First-principles data

1. Mg2SnGeAs2P2 in C2: r2SCAN volume of the conventional unit cell 396.5 Å³, number of formula units Z 2
2. CrPt6In in No. 123: r2SCAN volume of the conventional unit cell (Z = 1) 124.3 Å³
3. TaTi4WRu6 in No. 44: PET-OMat-S (machine-learned potential) volume of the conventional unit cell 358.0 Å³, number of atoms in the cell 24
4. Cu4Au5Ga2 in No. 12: r2SCAN volume of the conventional unit cell (Z = 2) 330.2 Å³
5. beta-NiAl: optB86b-vdW volume of the conventional unit cell 23.82 Å³, number of atoms in the cell 2
6. La4Pd3PtGe4N4 in I-42m: PBEsol volume of the conventional unit cell 548.2 Å³, number of atoms in the cell 32, volume per atom 17.13 Å³
7. InGaN2 in No. 8: PBEsol volume of the conventional unit cell 319.9 Å³, number of formula units Z 6
8. HfTiNbPt in No. 99: r2SCAN volume of the conventional unit cell (Z = 1) 70.40 Å³
9. GeBiSbTe4 in I-4m2: PBEsol volume of the conventional unit cell 442.2 Å³, number of atoms in the cell 14
10. Sr4Sb2O in No. 122: r2SCAN volume of the conventional unit cell (28 atoms) 1133 Å³, volume per atom 40.48 Å³
11. Na2InAlS4 in No. 82: r2SCAN+SOC volume of the conventional unit cell 391.0 Å³, number of formula units Z 2
12. SnInS2Br in No. 11: rev-vdW-DF2 volume of the conventional unit cell (Z = 2) 279.7 Å³, volume per atom 27.97 Å³
13. Hf2CSb in R-3m: r2SCAN volume of the conventional unit cell (hexagonal axes, 12 atoms) 211.2 Å³
14. KAg2ZrF8 in No. 2: r2SCAN volume of the conventional unit cell 191.5 Å³, number of atoms in the cell 12
15. CsAgF5 in No. 12: PBEsol volume of the conventional unit cell (14 atoms) 252.0 Å³
16. Y5Si3 in P63/mcm: PBE volume of the conventional unit cell 394.7 Å³, number of atoms in the cell 16
17. Ba2MgBi2 in No. 72: HSE06 volume of the conventional unit cell (Z = 4) 793.1 Å³
18. NbVTi2O8 in No. 21: MACE-MPA-0 (machine-learned potential) volume of the conventional unit cell 297.1 Å³, number of atoms in the cell 24, volume per atom 12.38 Å³
19. InTaF3 in No. 148: r2SCAN volume of the conventional unit cell (hexagonal axes) 1557 Å³, number of atoms in the cell 90
20. HfZr2Ag in Cmmm: PET-MAD-S 1.6 (machine-learned potential) volume of the conventional unit cell 173.4 Å³, number of formula units Z 2
21. Nb6SnIr in No. 200: LDA volume of the conventional unit cell 136.2 Å³, number of formula units Z 1
22. PtZr3SSe7 in No. 156: LDA volume of the conventional unit cell 264.4 Å³, number of formula units Z 1, volume per atom 22.04 Å³
23. ScCu2GaO4 in P-3m1: r2SCAN volume of the conventional unit cell (Z = 1) 94.46 Å³, volume per atom 11.81 Å³
24. In2Ga2Se3Te in Cm: rVV10 volume of the conventional unit cell (16 atoms) 473.8 Å³